First-principles data

According to r²SCAN, GaLi3Cs2O4 (space group Ibam, #72) has a unit-cell volume of 594.8 Å³ and a number of formula units Z of 4.